DFT results

MoSi2V5 (P-4m2); PBEsol+DMFT; electronic heat capacity coefficient γ 36.784 mJ/(mol K²)
HfN3NiY (Pnma); PET-MAD, harmonic, at constant volume, on a structure that the potential relaxed and DFT didn't; harmonic heat capacity at 298 K by a learned potential 115.8 J/(mol K)